{"formula": "titanium chromium silicide (TiCrSi₄)", "sg": "P2, no. 3", "xc": "DFT (r2SCAN)", "energy above hull [meV/atom]": 71, "cohesive energy [eV/atom]": 4.81, "states at Fermi level [per eV per atom]": 0.33, "unenhanced Sommerfeld coefficient [mJ/(mol K²)]": 4.68, "density [g/cm³]": 4.58}
{"formula": "Na2Pa2ZrSe6", "sg": "C2/m", "xc": "r²SCAN+rVV10", "energy above hull [meV/atom]": 68, "cohesive energy [eV/atom]": 5.00, "states at Fermi level [per eV per atom]": 0.54, "unenhanced Sommerfeld coefficient [mJ/(mol K²)]": 14.0, "density [g/cm³]": 6.12, "formation energy with spin-orbit coupling [eV/atom]": -1.533}
{"formula": "a-Bi–Hf–Ta–O (20.7 at.% Bi, 8.6 at.% Hf, 6.4 at.% Ta and 64.3 at.% O)", "xc": "r²SCAN+rVV10", "remark": "a learned potential made the glass", "vibrational entropy at 300 K [k_B per atom]": 3.07, "zero-point energy [meV/atom]": 57.6}
{"formula": "vanadium sulfide (V₅S₄)", "sg": "I4/m, no. 87", "case": "(1 0 1) facet, 5.9 Å thick film", "xc": "PBEsol+DMFT", "electronic heat capacity coefficient γ [mJ/(mol K²)]": 27.873}
{"formula": "strontium nickel germanide (SrNi₂Ge)", "sg": "R-3m, no. 166", "xc": "PBEsol+DMFT", "electronic heat capacity coefficient γ [mJ/(mol K²)]": 7.180}
{"formula": "intermetallic PrCuAl₃", "sg": "I4mm, no. 107", "xc": "DFT (r2SCAN)", "isochoric heat capacity (50 K) [J/(mol K)]": 25.5, "isochoric heat capacity (100 K) [J/(mol K)]": 65.5, "isochoric heat capacity (200 K) [J/(mol K)]": 102.0, "isochoric heat capacity (298 K) [J/(mol K)]": 113.5, "isochoric heat capacity (600 K) [J/(mol K)]": 122.0, "isochoric heat capacity (1000 K) [J/(mol K)]": 123.5}
{"formula": "holmium iron oxide (Ho₂Fe₂O₇)", "sg": "Fd-3m, no. 227", "xc": "r²SCAN+U", "energy above hull [meV/atom]": 36, "states at Fermi level [per eV per atom]": 0.17, "unenhanced Sommerfeld coefficient [mJ/(mol K²)]": 4.4, "density [g/cm³]": 7.40, "net moment without 4f moments [μB per formula unit]": 8}
{"formula": "As₅Nb₆P", "sg": "P-62m, no. 189", "xc": "PBEsol+DMFT", "electronic heat capacity coefficient γ [mJ/(mol K²)]": 5.05}
{"formula": "intermetallic Co₃NiCu₃", "sg": "Imm2, no. 44", "case": "(0 1 0) facet, 3.5 Å thick film", "xc": "PBEsol+DMFT", "electronic heat capacity coefficient γ [mJ/(mol K²)]": 222.67}
{"formula": "GeHRuY", "sg": "P4/nmm, no. 129", "xc": "DFT (r2SCAN)", "energy above hull [meV/atom]": 10, "cohesive energy [eV/atom]": 4.89, "states at Fermi level [per eV per atom]": 0.37, "unenhanced Sommerfeld coefficient [mJ/(mol K²)]": 3.48, "density [g/cm³]": 7.22}
{"formula": "lithium indium fluoride (LiInF₄)", "sg": "Pbcn, no. 60", "xc": "DFT (r2SCAN)", "isochoric heat capacity (50 K) [J/(mol K)]": 21.0, "isochoric heat capacity (100 K) [J/(mol K)]": 57.0, "isochoric heat capacity (200 K) [J/(mol K)]": 104.4, "isochoric heat capacity (298 K) [J/(mol K)]": 124.8, "isochoric heat capacity (600 K) [J/(mol K)]": 142.8, "isochoric heat capacity (1000 K) [J/(mol K)]": 147.0}
{"formula": "intermetallic SrPd₄In₆", "sg": "I-42m, no. 121", "xc": "DFT (r2SCAN)", "energy above hull [meV/atom]": 33, "cohesive energy [eV/atom]": 3.54, "states at Fermi level [per eV per atom]": 0.52, "unenhanced Sommerfeld coefficient [mJ/(mol K²)]": 13.6, "density [g/cm³]": 8.06}
{"formula": "intermetallic Hf₃Cu₂Zn₄", "sg": "C2/m, no. 12", "xc": "DFT (r2SCAN)", "energy above hull [meV/atom]": 51, "cohesive energy [eV/atom]": 3.86, "states at Fermi level [per eV per atom]": 0.75, "unenhanced Sommerfeld coefficient [mJ/(mol K²)]": 15.84, "density [g/cm³]": 10.66, "formation energy with spin-orbit coupling [eV/atom]": -0.215}
{"formula": "Ta3Pd", "sg": "Cmmm", "case": "at 4 GPa", "xc": "PBEsol+DMFT", "electronic heat capacity coefficient γ [mJ/(mol K²)]": 8.820}
{"formula": "intermetallic BaSr₄Ca₃", "sg": "P4/nmm, no. 129", "xc": "DFT (r2SCAN)", "energy above hull [meV/atom]": 22, "cohesive energy [eV/atom]": 1.92, "states at Fermi level [per eV per atom]": 0.56, "unenhanced Sommerfeld coefficient [mJ/(mol K²)]": 10.48, "density [g/cm³]": 2.42}
{"formula": "calcium gold silicide (Ca₂Au₆Si)", "sg": "Fm-3m, no. 225", "xc": "DFT (r2SCAN)", "energy above hull [meV/atom]": 57, "cohesive energy [eV/atom]": 3.81, "states at Fermi level [per eV per atom]": 0.32, "unenhanced Sommerfeld coefficient [mJ/(mol K²)]": 6.75, "density [g/cm³]": 11.69, "formation energy with spin-orbit coupling [eV/atom]": -0.540}
{"formula": "AlCo₆Ge₅", "sg": "Cmmm, no. 65", "xc": "PBEsol+DMFT", "electronic heat capacity coefficient γ [mJ/(mol K²)]": 66.88}
{"formula": "Sr₂GeO₄ (strontium orthogermanate)", "sg": "Pna2₁, no. 33", "xc": "DFT (r2SCAN)", "isochoric heat capacity (50 K) [J/(mol K)]": 31.5, "isochoric heat capacity (100 K) [J/(mol K)]": 74.2, "isochoric heat capacity (200 K) [J/(mol K)]": 118.3, "isochoric heat capacity (298 K) [J/(mol K)]": 140.0, "isochoric heat capacity (600 K) [J/(mol K)]": 163.1, "isochoric heat capacity (1000 K) [J/(mol K)]": 170.1}
{"formula": "intermetallic Ca₈In₃", "sg": "P-1, no. 2", "xc": "DFT (r2SCAN)", "energy above hull [meV/atom]": 0.0, "cohesive energy [eV/atom]": 2.59, "states at Fermi level [per eV per atom]": 0.32, "unenhanced Sommerfeld coefficient [mJ/(mol K²)]": 8.2, "density [g/cm³]": 3.01}
{"formula": "intermetallic NbMoAl₆", "sg": "P4/mmm, no. 123", "case": "uniaxially strained by -4.5% along [001]", "xc": "PBEsol+DMFT", "electronic heat capacity coefficient γ [mJ/(mol K²)]": 15.576}
{"formula": "Sc6Co2Sb", "sg": "Immm", "xc": "DFT (r2SCAN)", "energy above hull [meV/atom]": 46, "cohesive energy [eV/atom]": 4.41, "states at Fermi level [per eV per atom]": 0.62, "unenhanced Sommerfeld coefficient [mJ/(mol K²)]": 13.23, "density [g/cm³]": 4.65, "formation energy with spin-orbit coupling [eV/atom]": -0.388}
{"formula": "nickel germanide (Ni₃Ge₂)", "sg": "R-3m, no. 166", "xc": "PBEsol+DMFT", "electronic heat capacity coefficient γ [mJ/(mol K²)]": 8.735}
{"formula": "BaF (barium monofluoride)", "sg": "R-3m, no. 166", "xc": "DFT (r2SCAN)", "energy above hull [meV/atom]": 90, "cohesive energy [eV/atom]": 4.51, "states at Fermi level [per eV per atom]": 0.57, "unenhanced Sommerfeld coefficient [mJ/(mol K²)]": 2.66, "density [g/cm³]": 4.29}
{"formula": "lanthanum rhodium zinc boride (La₂Rh₅ZnB₂)", "sg": "P4/mbm, no. 127", "xc": "DFT (r2SCAN)", "energy above hull [meV/atom]": 96, "cohesive energy [eV/atom]": 5.52, "states at Fermi level [per eV per atom]": 0.33, "unenhanced Sommerfeld coefficient [mJ/(mol K²)]": 7.7, "density [g/cm³]": 9.61}